DFT results

ML WSe2 contacted by Y(10-10) | r2SCAN+rVV10 | ideal work of separation (unrelaxed): 2.042 J/m2 | sheet-to-surface distance: 2.084 Å | contact work function: 3.492 eV | VL shift on addition of the two-dimensional layer: 1.031 eV
ScCl3 in R-3 | DFT-HSE06 | enthalpy of formation: -2.33 eV/atom [measured: formation enthalpy -900.8 kJ/mol]
Hf2AlN MAX phase | OFR2 | average DOS within approximately ±0.2 eV of the Fermi level: 0.341 states/eV per atom
monoclinic K5AgCl6 in C2/m | r2SCAN+rVV10 | effective mass of electrons: 0.50 m₀
cubic ScWRu2 in Fm-3m | DFT-PBEsol | cell volume per atom: 15.1 Å3/atom
BaBiO(BO3) in Pnma | DFT-r2SCAN | electron polaron level below the CBM: 2.64 eV | energy gain on self-trapping of an excess electron: 0.90 eV
hexagonal molybdenum diselenide in P-6m2 | r2SCAN+rVV10 and r2SCAN | Froehlich coupling parameter of the electron polaron: 0.027 | conduction-band polaron binding energy: 1.0 meV | electron polaron effective mass: 0.63 m₀ | Fröhlich polaron coupling constant for holes: 0.036 | polaron binding energy for holes: 1.3 meV | effective mass of the hole polaron: 1.1 m₀
monoclinic C12H6N2S4 in P2_1/c | r2SCAN+rVV10 | effective mass of electrons: 7.90 m₀
monoclinic Zr2RuGa3 in Cm | DFT-r2SCAN | cell volume per atom: 17.4 Å3/atom
cubic Li12Mg3Si4 in I-43d | r2SCAN, from the Fermi surface | average unscreened plasma frequency: 1.39 eV
rhombohedral SbSiTe3 in R-3 | r2SCAN+rVV10 and r2SCAN | centre wavenumber of the strongest Raman band: 109 cm-1 | percent of the area under the Raman spectrum due to the strongest band: 41 | scattering efficiency per unit path length and solid angle of the strongest Raman peak: 46000 ×10⁻⁹ per cm per sr | Raman scattering efficiency integrated over the whole spectrum: 110000 ×10⁻⁹ per cm per sr | ⟨ε∞⟩: 15.65
monoclinic Li4P2O8·4H2O in P2_1/c | DFT-r2SCAN | elastic constant C44: 20.0 GPa | elastic constant C55: 23.9 GPa | elastic constant C66: 22.8 GPa | elastic constant C15: 2.7 GPa | elastic constant C25: 1.2 GPa | elastic constant C35: 8.7 GPa
Rh2Co3 in Fmmm, at 2.5 GPa | DFT-PBEsol | cell volume per atom: 12.0 Å3/atom
NiPdPtSn in P4/nmm | DFT-r2SCAN | electron occupation of the 5s subshell per tin atom: 1.4 | centroid of the occupied Sn 5s PDOS (EF = 0): -8.59 eV | electron occupation of the 5p subshell per tin atom: 2.7 | centroid of the occupied Sn 5p PDOS (EF = 0): -4.55 eV
triclinic KSbSe2 in P-1 | optB88-vdW | lattice parameter a: 6.467 Å | b-axis lattice constant: 6.452 Å | cell parameter along the c axis: 12.526 Å | lattice angle α: 99.00 degrees | β: 98.69 degrees | unit-cell parameter γ: 102.57 degrees
rhombohedral PtNiPb2O6 in R3 | PBEsol+DMFT | largest persistent d-electron local moment in the paramagnet: 1.826 Bohr magnetons | maximum equal-time d-shell moment: 1.883 Bohr magnetons
orthorhombic Rb5TlS4 in Pmmn | r2SCAN+rVV10 | average volume of rubidium atoms by Bader partitioning: 30.4 Å^3 | average volume of thallium atoms by Bader partitioning: 25.9 Å^3 | average volume of sulfur atoms by Bader partitioning: 41.3 Å^3
tetragonal Cs2VCl5F in I4mm | r2SCAN+U+rVV10 | enthalpy of formation: -2.06 eV/atom
BaSr3Ag4Bi4 in P2/m, (101) surface | r2SCAN+rVV10 | surface energy σ: 0.75 J/m2
V2CrTi in P4/mmm | DFT-PBEsol | bulk modulus B: 186 GPa
hexagonal Au3Zn(11-20) surface in P-6m2, 5.8-Å-thick slab | DFT (LDA) | WF: 4.82 eV
C13H18BrNO2 in P21 | DFT-r2SCAN | bandgap (r2SCAN, SOC not included): 4.42 eV
monoclinic Be2Ge2AsP3 in C2, temp. 300 K | DFT-r2SCAN | median free path ℓ of the phonons that carry heat: 480 nm | median group velocity of heat-carrying phonons: 3.5 km/s | median relaxation time of heat-carrying phonons: 120 ps
tetragonal germanium(IV) sulfide in P4_2/nmc | r2SCAN+rVV10 | electron occupation of the 4s subshell per germanium atom: 1.2 | barycentre of the filled part of the Ge 4s band referenced to the valence band edge Ev: -10.37 eV | electron occupation of the 4p subshell per germanium atom: 2.2 | electron occupation of the 3p subshell per sulfur atom: 4.5 | barycentre of the filled part of the S 3p band referenced to the valence band edge Ev: -2.83 eV